First-principles data

| crystal | space group | method | result |
|---|---|---|---|
| YScF6 | Fm-3m | DFT-r2SCAN | electron density of states mass 9.0 m_e; effective density of conduction states at 300 K 6.8e+20 per cm³; distance to the next conduction band 0.00 eV; hole mass 4.7 m_e; hole density of states mass 19 m_e; effective density of valence states at 300 K 2.1e+21 per cm³ |
| BiMo₂F₁₁ | Ibam | r2SCAN+U | electron density of states mass 6.6 m_e; effective density of conduction states at 300 K 4.2e+20 per cm³; distance to the next conduction band of its spin 0.00 eV; hole mass 7.4 m_e; hole density of states mass 7.0 m_e; effective density of valence states at 300 K 4.6e+20 per cm³ |
| SrZnOTe | P212121 | DFT-r2SCAN | electron density of states mass 0.24 m_e; effective density of conduction states at 300 K 2.9e+18 per cm³; distance to the next conduction band 0.78 eV; hole mass 1.7 m_e; hole density of states mass 2.0 m_e; effective density of valence states at 300 K 7.3e+19 per cm³ |
| Sr₄PbPt₄O₁₁ | P-1 | DFT-r2SCAN | electron density of states mass 0.74 m_e; effective density of conduction states at 300 K 1.6e+19 per cm³; distance to the next conduction band 0.38 eV; hole mass 14 m_e; hole density of states mass 16 m_e; effective density of valence states at 300 K 1.6e+21 per cm³ |
| ordered Rb₀.₅Na₀.₅SrBr₃ | R3 | r2SCAN+rVV10 | electron density of states mass 0.37 m_e; effective density of conduction states at 300 K 5.7e+18 per cm³; distance to the next conduction band 1.25 eV; hole mass 7.4 m_e; hole density of states mass 14 m_e; effective density of valence states at 300 K 1.3e+21 per cm³ |
| FrRb₅F₆ | C2/m | DFT-r2SCAN | electron density of states mass 0.45 m_e; effective density of conduction states at 300 K 7.5e+18 per cm³; distance to the next conduction band 1.88 eV; hole mass 4.7 m_e; hole density of states mass 17 m_e; effective density of valence states at 300 K 1.8e+21 per cm³ |
| La₅B₄N₉ | Pbcm | DFT-r2SCAN | electron density of states mass 1.9 m_e; effective density of conduction states at 300 K 6.5e+19 per cm³; distance to the next conduction band 0.00 eV; hole mass 2.7 m_e; hole density of states mass 2.5 m_e; effective density of valence states at 300 K 9.9e+19 per cm³ |
| KFe(SeO₄)₂ | C2/m | r2SCAN+U | electron density of states mass 10 m_e; effective density of conduction states at 300 K 8.3e+20 per cm³; distance to the next conduction band of its spin 0.13 eV; hole mass 6.5 m_e; hole density of states mass 7.1 m_e; effective density of valence states at 300 K 4.8e+20 per cm³ |
| hexagonal gadolinium trihydroxide | - | DFT-r2SCAN | electron density of states mass 0.60 m_e; effective density of conduction states at 300 K 1.2e+19 per cm³; distance to the next conduction band of its spin 0.62 eV; hole mass 1.4 m_e; hole density of states mass 1.6 m_e; effective density of valence states at 300 K 4.9e+19 per cm³ |
| C8H9NO2S | P-1 | r2SCAN+rVV10 | electron density of states mass 4.7 m_e; effective density of conduction states at 300 K 2.5e+20 per cm³; distance to the next conduction band 0.11 eV; hole mass 11 m_e; hole density of states mass 10 m_e; effective density of valence states at 300 K 8.4e+20 per cm³ |
| YInSeS | R3m | r2SCAN+rVV10 | electron density of states mass 2.2 m_e; effective density of conduction states at 300 K 8.2e+19 per cm³; distance to the next conduction band 0.53 eV; hole mass 0.34 m_e; hole density of states mass 0.39 m_e; effective density of valence states at 300 K 6.1e+18 per cm³ |
| KTi(SO₄)₂·H₂O | P2₁/m | r2SCAN+U | electron density of states mass 5.9 m_e; effective density of conduction states at 300 K 3.6e+20 per cm³; distance to the next conduction band of its spin 0.01 eV; distance to the conduction bottom of the other spin 0.65 eV; hole mass 16 m_e; hole density of states mass 13 m_e |